Simulation summary

Compound  Space group  Case  Functional  Remark  Result
MnTe2S6  C2/m  sheet, 2 layers  r2SCAN+rVV10  -  cleavage energy 0.29 J/m2
BiS2Se3Y6  C2/m, #12  -  r2SCAN  -  states at the Fermi level 0.44 per eV per atom
fcc Au(111)/trigonal La2O3(0001) interface  -  -  r2SCAN+rVV10  this method failed a lab check: work of separation  work of separation 0.803 J/m²
enargite-type Cu3PS4  -  Sc-for-Cu substitution (site 1 of 2), 1 in 12  r2SCAN  -  lattice constant a 7.315 Å; lattice constant b 6.187 Å; lattice constant c 6.231 Å; mean distance from the doped site to its 4 nearest neighbours 2.489 Å; change in volume per atom 2.983 %
F5V  P4/n, #85  at 1.5 GPa  G0W0+BSE  -  binding energy of the lowest direct exciton 3.980 eV; energy of the lowest bright exciton 4.018 eV; refractive index at 589 nm with excitons 1.598
CeCs3Te6U2  C2/m, #12  -  r2SCAN+rVV10  -  hole mass (along a) 8.0 m_e; hole mass (along b) 8.3 m_e
AgGe5Y8  I-4, #82  -  r2SCAN  -  plasma frequency 1.25 eV; rms Fermi velocity 1.64 ×10⁵ m/s; resistivity times mean free path 56.0 ×10⁻¹⁶ Ω m²; lowest plasma frequency 1.06 eV; highest plasma frequency 1.34 eV; resistivity times mean free path along best axis 47.8 ×10⁻¹⁶ Ω m²
InIrPdZr  F-43m, #216  -  r2SCAN  -  volume 17.5 Å³/atom